DFT results

When ZrSi₃O₈ (Cmmm) is calculated with DFT (LDA), the conventional cell volume is 211.7 Å³ and the number of atoms in the cell is 24.